Computed values

## rubidium lithium osmium oxide RbLiOsO4 [No. 82]
DFT (r2SCAN) results
volume: 19.1 Å³/atom

## GeS2 [No. 122], S_i center
hybrid DFT (HSE06) results
(0/2+) level relative to the valence band maximum: 0.59 eV
(0/2+) level's depth below the conduction band minimum: 3.11 eV

## Ba-Pd compound BaPd [No. 63]
DFT (r2SCAN) results
bulk modulus B: 34 GPa

## Sr-Ag-In compound Sr2Ag3In [No. 8]
DFT (r2SCAN) results
volumetric mass density: 6.39 g/cm3
E_compound − E_competing phases: 30 meV per atom
cohesive energy: 2.78 eV/atom
density of states at the Fermi energy: 0.63 per eV per atom

## Cs-Hg-Pb compound Cs2HgPb [No. 63]
DFT (r2SCAN) results
Pb 6p orbital occupancy per atom: 3.7
lead 6p band centre (filled states only, valence band top at zero): -1.03 eV

## zirconium cobalt germanide ZrCoGe2 [No. 129]
DFT-PBEsol results
remark: without LO-TO splitting
ω_max(Γ): 312 1/cm

## cesium rubidium ruthenium chloride CsRb2RuCl6 [No. 166]
r2SCAN+rVV10 results
E_f: -1.71 eV/atom

## rubidium aluminum hydride RbAlH2 [No. 62]
hybrid DFT (HSE06) results
calculated VBM–CBM gap: 1.81 eV

## Au2N2C2SO [No. 6], ε_biax = +3% in the (001) plane, all other strains zero
PET-OMat-S+D3(BJ) (machine-learned potential) results
min. optical phonon freq. at Γ (imag. as negative): 59.66 1/cm

## palladium silver silicide Pd5AgSi [No. 123]
DFT (r2SCAN) results
interband part of Im ε(ω) at a photon energy of 0.5 eV: 39
interband part of Im ε(ω) at a photon energy of 0.75 eV: 42
interband part of Im ε(ω) at a photon energy of 1 eV: 33
interband part of Im ε(ω) at a photon energy of 1.25 eV: 26
interband part of Im ε(ω) at a photon energy of 1.5 eV: 24
interband part of Im ε(ω) at a photon energy of 2 eV: 17

## yttrium titanium germanide YTi2Ge2 [No. 139]
DFT (r2SCAN) results
4d-projected local density of states at the Fermi level per eV per yttrium atom: 0.33
3d-projected local density of states at the Fermi level per eV per titanium atom: 0.54
4s-projected local density of states at the Fermi level per eV per germanium atom: 0.002
4p-projected local density of states at the Fermi level per eV per germanium atom: 0.062

## TlGeBrF6 [No. 1]
DFT (r2SCAN) results
conduction-band density-of-states effective mass: 0.56 m0
effective DOS N_c (T = 300 K): 1.1e+19 cm^-3
effective mass of holes: 18 m0
hole DOS mass m_dh: 22 m0
effective density of states at the valence band edge at 300 K: 2.6e+21 cm^-3
valence-band separation E_v1 − E_v2: 0.37 eV